First-principles data

r2SCAN meta-GGA run on monoclinic LiCe2O2S2 [No. 12] finished: ΔE_hull = 33 meV atom⁻¹, cohesive energy per atom = 5.81 eV/atom, DOS at EF = 0.85 per eV per atom, bare Sommerfeld coefficient = 13.93 mJ/(mol K²), ρ = 5.30 g/cm3
PET-OMAD-S (machine-learned potential) run on rhombohedral copper indium sulfide (CuInS2) [No. 160] finished: standard entropy at 298.15 K = 137.24 J/(mol K)
r2SCAN meta-GGA run on Sc2Co5NiB2 [P4/mbm] finished: ΔE_hull = 79 meV atom⁻¹, cohesive energy per atom = 5.19 eV/atom, DOS at EF = 0.48 per eV per atom, bare Sommerfeld coefficient = 11.4 mJ/(mol K²), ρ = 7.08 g/cm3
PBEsol+DMFT run on rhombohedral Ni2PtAg3Bi6 [No. 148], -0.5% biaxial strain in the (0001) plane finished: Sommerfeld coefficient γ = 12.29 mJ/(mol K²)
PBEsol+DMFT run on tetragonal V4NO [No. 109], on the lattice of Ti4NO finished: Sommerfeld coefficient γ = 18.996 mJ/(mol K²)
PBEsol+DMFT run on tetragonal TiIrRhIn [No. 119] finished: Sommerfeld coefficient γ = 3.052 mJ/(mol K²)
r²SCAN, harmonic, at constant volume run on orthorhombic NbNiB2 [No. 62] finished: constant-volume heat capacity at 298 K (r2SCAN, harmonic approximation) = 72.0 J/(mol K)
r2SCAN meta-GGA run on orthorhombic Hf4PdZn [No. 65] finished: ΔE_hull = 0.0 meV atom⁻¹, cohesive energy per atom = 5.53 eV/atom, DOS at EF = 0.38 per eV per atom, bare Sommerfeld coefficient = 5.40 mJ/(mol K²), ρ = 12.61 g/cm3, formation energy per atom including spin-orbit coupling = -0.366 eV/atom
r²SCAN+U run on monoclinic manganese carbonate (MnCO3) [No. 13] finished: S_vib(50 K) = 5.0 J/(mol K), S_vib(100 K) = 22.5 J/(mol K), S_vib(200 K) = 58.5 J/(mol K), S_vib(298 K) = 87.5 J/(mol K), S_vib(600 K) = 151.5 J/(mol K), S_vib(1000 K) = 207.5 J/(mol K) [measured: MnCO3 (R-3c): standard entropy = 23.8 cal/(mol K) (298 K, precipitated)]
r2SCAN meta-GGA run on tetragonal Ca2Zn4Ga3Sn [No. 115] finished: ΔE_hull = 44 meV atom⁻¹, cohesive energy per atom = 2.55 eV/atom, DOS at EF = 0.29 per eV per atom, bare Sommerfeld coefficient = 6.9 mJ/(mol K²), ρ = 5.61 g/cm3, formation energy per atom including spin-orbit coupling = -0.368 eV/atom
r²SCAN+rVV10 run on monoclinic MnPtS4 [No. 12] finished: S_vib(50 K) = 12.0 J/(mol K), S_vib(100 K) = 39.6 J/(mol K), S_vib(200 K) = 101.4 J/(mol K), S_vib(298 K) = 151.2 J/(mol K), S_vib(600 K) = 248.4 J/(mol K), S_vib(1000 K) = 323.4 J/(mol K)
r2SCAN meta-GGA run on Y2PtB10 [Pbam] finished: ΔE_hull = 0.0 meV atom⁻¹, cohesive energy per atom = 6.41 eV/atom, DOS at EF = 0.14 per eV per atom, bare Sommerfeld coefficient = 4.2 mJ/(mol K²), ρ = 5.95 g/cm3, formation energy per atom including spin-orbit coupling = -0.572 eV/atom
r2SCAN meta-GGA run on hexagonal LaCu2Sn [No. 194] finished: ΔE_hull = 107 meV atom⁻¹, cohesive energy per atom = 4.14 eV/atom, DOS at EF = 0.86 per eV per atom, bare Sommerfeld coefficient = 8.08 mJ/(mol K²), ρ = 7.67 g/cm3, formation energy per atom including spin-orbit coupling = -0.395 eV/atom
r²SCAN+rVV10 run on stannite-type Cu2CdSnTe4 finished: isochoric molar heat capacity at 50 K = 93.6 J/(mol K), isochoric molar heat capacity at 100 K = 155.2 J/(mol K), isochoric molar heat capacity at 200 K = 186.4 J/(mol K), isochoric molar heat capacity at 298 K = 193.6 J/(mol K), isochoric molar heat capacity at 600 K = 198.4 J/(mol K), isochoric molar heat capacity at 1000 K = 199.2 J/(mol K)
r2SCAN meta-GGA run on cubic Pd6In2B [No. 225] finished: ΔE_hull = 0.0 meV atom⁻¹, cohesive energy per atom = 4.48 eV/atom, DOS at EF = 0.38 per eV per atom, bare Sommerfeld coefficient = 8.10 mJ/(mol K²), ρ = 10.71 g/cm3
r2SCAN meta-GGA run on SrMg2AuGa [I4mm] finished: ΔE_hull = 45 meV atom⁻¹, cohesive energy per atom = 2.81 eV/atom, DOS at EF = 0.62 per eV per atom, bare Sommerfeld coefficient = 7.25 mJ/(mol K²), ρ = 5.60 g/cm3, formation energy per atom including spin-orbit coupling = -0.522 eV/atom